crystal	space group	case	theory	result
BiAu8Sr2	C2/m	-	r2SCAN	states at Fermi level with spin-orbit coupling 0.31 per eV per atom
ordered Ba0.8Sr0.2Cl2	I4/m	-	r²SCAN+rVV10	electrons per atom (filled shells, Ba 5p) 6.0; band centre from the valence band top (filled shells, Ba 5p) -10.23 eV; electrons per atom (filled shells, Cl 3p) 5.8; band centre from the valence band top (filled shells, Cl 3p) -0.99 eV
AgAl0.233Sc0.767O2	R-3m	random alloy	HSE06	theoretical band gap with spin-orbit coupling 3.33 eV
dipotassium imidodisulfate	C2/c	-	r2SCAN	field gradient Vzz (K) -1.23 ×10²¹ V/m²; field gradient's asymmetry (K) 0.52; quadrupole coupling size (K) 1.79 MHz; highest NQR line (K) 0.934 MHz; field gradient Vzz (N) -12.4 ×10²¹ V/m²; field gradient's asymmetry (N) 0.26
Pd(111) on Ca-ended CaSnO3(010) (orthorhombic perovskite structure)	-	-	r²SCAN+rVV10	spacing 2.32 Å
TlDy	Pm-3m	-	r2SCAN	nearest neighbours (Dy–Tl) 3.26 Å
strontium digermanide	R-3m	-	MACE-MPA-0 (machine-learned potential)	lowest optical phonon at the zone centre (negative if imaginary) 94.39 cm⁻¹
Au5PdMg6	Immm	-	r2SCAN	colour CIELAB (L*) 94; colour CIELAB (a*) -1; colour CIELAB (b*) 1; colour CIELAB (C*) 2